First-principles data

r2SCAN meta-GGA run on Ba2Ag2In in C2/m finished: electrons per atom (filled shells, Ba 5p) = 6.0, band centre from the Fermi level (filled shells, Ba 5p) = -14.35 eV, electrons per atom (filled shells, Ag 4d) = 9.9, band centre from the Fermi level (filled shells, Ag 4d) = -4.91 eV, electrons per atom (filled shells, In 5s) = 1.6, band centre from the Fermi level (filled shells, In 5s) = -5.17 eV